According to r²SCAN shifted to the HSE06 gap, NaNbO₃ (Pmn2₁) has a n_∞ of 2.16, an electronic part of the relative permittivity (ε_el) of 4.67, a n(589 nm) of 2.24, a birefringence in the long-wavelength limit of 0.068, a birefringence at a wavelength of 589 nm of 0.085 and an Abbe number of 20.
At the DFT (r2SCAN) level, the Ti_Al defect in amorphous Al₄₀O₆₀ (avg. over sites) (remark: the same calculation in HSE06 failed its lab check; a learned potential made the glass) shows a (1+/0) CTL above the VBM of 2.74 eV and a (0/1−) CTL above the VBM of 4.31 eV.
At the r²SCAN+rVV10 level, Ru₂P₂Se (P2₁/c) shows a density of 7.44 g/cc, a decomposition energy (negative if stable) of 117 meV/atom, a cohesive energy of the solid of 5.20 eV atom⁻¹ and a DOS at the Fermi level of 0.31 per eV per atom.
At the DFT (r2SCAN) level, Ca2Pd3Au3 (Pmmm) shows an absorptive part of the interband relative permittivity at 0.5 eV of 23, an absorptive part of the interband relative permittivity at 0.75 eV of 19, an absorptive part of the interband relative permittivity at 1 eV of 32, an absorptive part of the interband relative permittivity at 1.25 eV of 37, an absorptive part of the interband relative permittivity at 1.5 eV of 30 and an absorptive part of the interband relative permittivity at 2 eV of 14.
According to DFT (r2SCAN), ScRh₂Sb₂ (Pmmn) has a real part of the dielectric constant at a wavelength of 633 nm of 1.3 and an imaginary dielectric function ε_2(633 nm) of 19.
At the DFT (r2SCAN) level, Mn₃ZnGa₂ (P4/mmm) shows a L* of 76, a CIELAB a* of 0.00, a CIELAB yellow-blue coordinate b* of 1 and a CIELAB chroma C* of 1.
At the Boltzmann equation in r²SCAN, with Cd's mass set to 24.3 level, CdBe3Te4 (P-43m) (temperature: 300, mass of: Cd, mass: 24.3) shows an orientation-averaged phonon thermal conductivity at 300 K from the Boltzmann transport equation using r²SCAN and a modified mass for one element of 18.11 W/m-K, a largest principal value of the r2SCAN BTE lattice thermal conductivity tensor at 300 K with the mass of one element artificially altered of 18.11 W/m-K, a smallest principal component of the lattice thermal conductivity tensor at 300 K from the Boltzmann transport equation with r²SCAN and a modified mass for one element of 18.11 W/m-K, a κ_L,max/κ_L,min at 300 K (r²SCAN, BTE, mass of one element modified) of 1.00, a κ_lat (avg., isotopically pure, 300 K, r2SCAN-BTE, mass of one element modified) of 20.04 W/m-K and a mean fractional linewidth ⟨Γ/ω⟩ at T = 300 K from the phonon BTE (r2SCAN, one element assigned a different mass) of 0.86 %.
At the DFT (r2SCAN) level, Sr₂Pt₃InGe₄ (P-4m2) shows a size of the In NMR quadrupolar coupling C_Q of 142 MHz and a highest ν_NQR(In) of 23.6 MHz.
According to r²SCAN with HSE06 band edges, the Mg_Te defect in Sr₂MgTeO₆ (C2/m) (remark: further charges may be stable) has an emission linewidth at 300 K for electron capture by the -1 charge state of 0.53 eV.
At the DFT (r2SCAN) level, HfCuAu (P4/mmm) shows a bulk elastic modulus of 160 GPa.
According to DFT (r2SCAN), V₄MoGe₃ (I4/mcm) has a C33 of 343.1 GPa, a C44 of 93.71 GPa, a ν (Hill average) of 0.258, a v_L (polycrystal) of 6.722 km s⁻¹, a transverse wave speed c_T in a polycrystalline solid of 3.840 km s⁻¹ and a Debye temperature from elastic constants of 527.0 K.
At the r²SCAN+rVV10 level, Rb₂MnSnTe₄ (Fddd) shows a n(Rb 4p) per atom summed over filled states of 6.0, a normalized first moment of the occupied Rb 4p projected density of states about the VBM of -11.27 eV, a n(Mn 3d) per atom summed over filled states of 5.4, a normalized first moment of the occupied Mn 3d projected density of states about the VBM of -2.90 eV, a n(Sn 5s) per atom summed over filled states of 1.4 and a normalized first moment of the occupied Sn 5s projected density of states about the VBM of -7.85 eV.
At the DFT (r2SCAN) level, HfPdAu (P4/nmm) shows an absorption cross section per particle volume (C_abs/V) for a small sphere immersed in water, 400 to 700 nm of 8.8 μm²/μm³ and an absorption cross section per particle volume (C_abs/V) for a small sphere immersed in water, 700 to 1350 nm of 7.4 μm²/μm³.
At the DFT (r2SCAN) level, BaPr₂In₂O₇ (P4₂/mnm) shows a conduction-band density-of-states effective mass of 0.38 m_e, an effective DOS N_c (T = 300 K) of 5.9e+18 cm⁻³, a gap to the next-higher conduction band of 0.18 eV, a hole effective mass m_h* of 0.99 m_e, a valence-band density-of-states effective mass of 2.6 m_e and an effective density of states in the valence band at 300 K of 1e+20 cm⁻³.
At the hybrid DFT (HSE06) level, Ba₂FeWO₆ (R-3m) shows a calculated band-gap energy of 2.33 eV.
According to DFT (r2SCAN), SrPtCu (Imma) has a mean Bader charge on strontium atoms of 1.30 e, a mean Bader charge on platinum atoms of -1.13 e and a mean Bader charge on copper atoms of -0.16 e.
At the DFT (r2SCAN) level, Mg5Ga6 (P63/mcm) shows a wavelength of the reflectance dip of 670 nm and a dip reflectance of 71 %.
According to r²SCAN+rVV10, Cu₂CdP₈ (C2/c) has a mean free path above which phonons carry half of the heat at 300 K (Boltzmann transport, r²SCAN) of 9.1 nm and a 4-phonon to total scattering rate ratio for heat-carrying modes (phonon BTE, r2SCAN, 300 K) of 22.5 %.
According to DFT (r2SCAN), TiRuPt (Amm2) has a L* of 83, a CIELAB a* of 0.00, a CIELAB yellow-blue coordinate b* of 0.00 and a CIELAB chroma C* of 0.00.
At the DFT (r2SCAN) level, In₄P₆N₁₂S (Cm) shows an energy separation between the two highest valence bands of 1.37 eV.
According to r²SCAN+rVV10, GeMoTe₆ (C2/m) has a mean Bader charge on germanium atoms of 0.29 e, a mean Bader charge on molybdenum atoms of 0.79 e and a mean Bader charge on tellurium atoms of -0.18 e.
At the r²SCAN with HSE06 band edges level, N on O's site in Ba2TiSi2O8 (P4bm) (site 2b at 0.5 0 0.37, in the growth that favours it most) shows a defect formation energy of the +1 charge state for E_F at the valence band edge of 1.44 eV, a defect formation energy of the 0 charge state for E_F at the valence band edge of 2.54 eV and a defect formation energy of the -1 charge state for E_F at the valence band edge of 4.70 eV.
At the DFT (r2SCAN) level, Rh2Zn5 (Pbam) shows an orbital-resolved DOS at E_F for Rh 4d (eV⁻¹ per Rh atom) of 0.45 and an orbital-resolved DOS at E_F for Zn 3d (eV⁻¹ per Zn atom) of 0.007.
According to DFT (r2SCAN), Tl₃BiF₆ (C2/m) has an electron effective mass m* of 0.80 m_e.
At the DFT (r2SCAN) level, Sr2Sb2O2Se3 (C2/m) shows a 44 component of the elastic stiffness tensor in Voigt notation of 18.5 GPa, a 55 component of the elastic stiffness tensor in Voigt notation of 32.2 GPa, a 66 component of the elastic stiffness tensor in Voigt notation of 11.2 GPa, a 15 component of the elastic stiffness tensor in Voigt notation of 6.9 GPa, a 25 component of the elastic stiffness tensor in Voigt notation of 8.6 GPa and a 35 component of the elastic stiffness tensor in Voigt notation of 10.6 GPa.
According to DFT (r2SCAN), double perovskite La₂ZnTiO₆ has a 44 component of the elastic stiffness tensor in Voigt notation of 93.8 GPa, a 55 component of the elastic stiffness tensor in Voigt notation of 86.9 GPa, a 66 component of the elastic stiffness tensor in Voigt notation of 62.0 GPa, a 15 component of the elastic stiffness tensor in Voigt notation of -2.6 GPa, a 25 component of the elastic stiffness tensor in Voigt notation of 2.5 GPa and a 35 component of the elastic stiffness tensor in Voigt notation of -0.7 GPa.
According to HSE06 + spin-orbit coupling, holes in the valence band of Na₈CeSi₆O₁₈ (R-3m) (remark: The holes are so heavy that they may hop rather than move in bands, which the calculation assumes) has a thermopower at 900 K for a doping level of 1e+18 cm⁻³ of 854 μV K⁻¹, a thermopower at 900 K for a doping level of 1e+19 cm⁻³ of 655 μV K⁻¹, a thermopower at 900 K for a doping level of 1e+20 cm⁻³ of 457 μV K⁻¹ and a thermopower at 900 K for a doping level of 1e+21 cm⁻³ of 259 μV K⁻¹.
According to r²SCAN+U and HSE06, Mn₃TeO₈ (P1) has a k²_max (thickness-shear mode) of 2.5 %, a maximum effective transverse piezoelectric stress constant of a clamped thin film of 0.80 C/m² and a (e_31,f²/ε)_max of 5.3 GPa.
According to DFT (r2SCAN), Sr₃Ni₂As₄ (C2/m) has a R(450 nm) of 40 %, a R(550 nm) of 44 %, a R(633 nm) of 46 % and a R(650 nm) of 46 %.
At the DFT (r2SCAN) level, Ca₅Tb₄Ge₁₀ (Cmmm) shows a density of 5.82 g/cc, a decomposition energy (negative if stable) of 26 meV/atom and a DOS at the Fermi level of 0.29 per eV per atom.
According to DFT (r2SCAN), BaGeSb (P-6m2) has a formation energy from the elements of -0.66 eV atom⁻¹.
At the Meep, on r²SCAN level, MgB6 (Pm-3m) (gap: own, wavelength: 365, period: 100, width: 30, height: 150) shows a polarization extinction ratio (PER) of the wire grid at 365 nm of 13.6 dB and a WGP transmission T (λ = 365 nm) of 75 %.